DFT results

| crystal | space group | method | result |
|---|---|---|---|
| L12 Au3Pd | - | PET-OMat-S (machine-learned potential) | unit cell volume (Z = 1) 68.81 Å³ |
| Sr2OTe | R-3m | PBE | conventional cell volume (hexagonal axes, 12 atoms) 318.6 Å³ |